DFT results

PBEsol predicts that MnFeCoPd3Ni6 (Pm) has a unit-cell volume (Z = 1) of 142.1 Å³.
r2SCAN gives SrLa$_5$Mg$_4$ (#123) a unit-cell volume (10 atoms) of 346.2 Å³.
PBEsol gives Ta$_3$Al$_3$C$_5$ (#194) a unit-cell volume (Z = 2) of 243.0 Å³.
LDA gives InAl$_2$GaBAs$_5$ (#8) a unit-cell volume of 422.6 Å³ and a number of formula units Z of 2.
HSE06 gives LaLuSi2 (Amm2) a unit-cell volume of 184.3 Å³ and a number of atoms in the cell of 8.
r2SCAN predicts that B$_4$PAsSb$_2$ (#160) has a unit-cell volume (hexagonal axes) of 368.6 Å³ and a number of formula units Z of 3.
r2SCAN predicts that PtTlH$_4$ (#15) has a unit-cell volume of 338.2 Å³ and a number of atoms in the cell of 24.
PBEsol predicts that MgTiF$_6$ (#163) has a unit-cell volume (Z = 2) of 197.8 Å³ and a volume per atom of 12.36 Å³.
r2SCAN predicts that CuP2 (P21/c) has a unit-cell volume of 191.5 Å³, a number of atoms in the cell of 12 and a volume per atom of 15.96 Å³.
r2SCAN gives Ca2AlF7 (Pnma) a unit-cell volume of 510.8 Å³ and a number of atoms in the cell of 40.
r2SCAN predicts that Ba$_4$Sb$_2$O (#107) has a unit-cell volume of 513.8 Å³, a number of atoms in the cell of 14 and a volume per atom of 36.70 Å³.
MACE-MPA-0+D3(BJ) (machine-learned potential) gives AgGaP$_2$Se$_6$ (#5) a unit-cell volume (Z = 2) of 469.7 Å³.
r2SCAN predicts that K2Mg(SeO4)2·6H2O (P21/c) has a unit-cell volume (Z = 2) of 687.6 Å³.
PBEsol predicts that ScSbSe (#129) has a unit-cell volume of 139.1 Å³ and a number of atoms in the cell of 6.
r2SCAN predicts that InAl2P3 (P3m1) has a unit-cell volume of 132.8 Å³, a number of formula units Z of 1 and a volume per atom of 22.13 Å³.
r2SCAN gives NdCuO$_2$ (#194) a unit-cell volume (8 atoms) of 137.8 Å³.
MACE-MPA-0 (machine-learned potential) predicts that YCoNi$_4$ (#65) has a unit-cell volume (Z = 2) of 164.7 Å³.
optB88-vdW predicts that AuAlSSe (Pmm2) has a unit-cell volume (4 atoms) of 88.55 Å³ and a volume per atom of 22.14 Å³.
SevenNet-l3i5 (machine-learned potential) predicts that W$_2$CoNi (#25) has a unit-cell volume of 53.01 Å³ and a number of formula units Z of 1.
PBE0 predicts that Ti$_2$CS (#194) has a unit-cell volume (8 atoms) of 97.52 Å³.
r2SCAN predicts that Ca$_2$ZnGa$_3$ (#8) has a unit-cell volume of 249.2 Å³, a number of atoms in the cell of 12 and a volume per atom of 20.77 Å³.
EAM (force field) predicts that TaPd (#129) (remark: doubtful: it relaxed to a cell whose proportions differ from the given one's by over 8%) has a unit-cell volume (Z = 2) of 68.57 Å³.
r²SCAN+D3(BJ) gives GeSnS$_2$Te$_2$ (#156) a unit-cell volume of 155.5 Å³, a number of formula units Z of 1 and a volume per atom of 25.92 Å³.
HSE06 predicts that SnGe$_2$Pb$_2$ (#44) has a unit-cell volume (20 atoms) of 648.5 Å³.
r2SCAN predicts that NaRbTe (P-62m) has a unit-cell volume of 366.8 Å³ and a number of formula units Z of 3.
BEEF-vdW gives NbPtS3Te (Pm) a unit-cell volume of 130.9 Å³ and a number of formula units Z of 1.
PET-MAD-S 1.6+D3(BJ) (machine-learned potential) gives MgBePbGeAs$_4$ (#5) a unit-cell volume (Z = 6) of 1140 Å³.
CHGNet 0.3.0 (machine-learned potential) predicts that PdAuSn$_2$ (#164) has a unit-cell volume of 88.51 Å³, a number of formula units Z of 1 and a volume per atom of 22.13 Å³.
PET-MAD-S 1.6 (machine-learned potential) gives Ag$_6$BiSbTe$_4$Se$_4$ (#1) a unit-cell volume (Z = 1) of 490.2 Å³.
SevenNet-l3i5 (machine-learned potential) gives MgIn$_2$Ru$_3$Ir$_3$Sn$_3$ (#44) a unit-cell volume of 404.0 Å³, a number of atoms in the cell of 24 and a volume per atom of 16.83 Å³.
PET-OMat-S (machine-learned potential) predicts that MnP-type PdSi (Pnma) has a unit-cell volume (8 atoms) of 120.5 Å³.
PBEsol gives Rh2In9 (P21/c) a unit-cell volume of 471.7 Å³ and a number of formula units Z of 2.